Simulation summary

crystal & space group & functional & remark & total spin moment per formula unit [μB] \\
\hline
eldfellite (sodium ferric sulfate) & - & r2SCAN+U & - & 0.00 \\
hexagonal thallium cobalt trichloride & P6$_{3}$/mmc & HSE06 & other calculations of this phase find no net moment & 3.0 \\